DFT results

[r²SCAN] Cd4 S3 Te1 (space group P3m1): cell volume = 220.8 Å³, number of formula units Z = 1
[r2SCAN+SOC] C1 Cu1 Y1 (space group P4₂/mmc): unit cell volume (Z = 2) = 94.78 Å³
[GFN1-xTB (tight binding)] B3 Ga1 P4 (space group P4̄3m): volume of the conventional unit cell = 117.0 Å³, number of formula units Z = 1
[GGA-PBEsol] Co2PtNi2 (space group R-3m): cell volume V (hexagonal axes, Z = 3) = 174.8 Å³, volume per atom = 11.65 Å³
[r2SCAN+rVV10] lanthanum (space group P6/mmm): unit cell volume (3 atoms) = 108.6 Å³, volume per atom = 36.19 Å³
[GGA-PBEsol] Bi1 In1 Sn1 (space group F4̄3m): cell volume V (Z = 4) = 389.1 Å³, volume per atom = 32.42 Å³
[PBE0] CdI2-type tin diselenide: unit cell volume (Z = 1) = 88.05 Å³
[optB86b-vdW] C6 La2 Y1 (space group C2/m): unit-cell volume (Z = 2) = 282.4 Å³